Simulation summary

Calculations on ZrZn3 (#194) with r2SCAN yield a nearest neighbours (Zn–Zn) of 2.68 Å and a nearest neighbours (Zr–Zn) of 2.81 Å.

With r2SCAN, we obtain for Zr2AlSn (#11) a nearest neighbours (Al–Sn) of 2.72 Å and a nearest neighbours (Zr–Al) of 2.82 Å.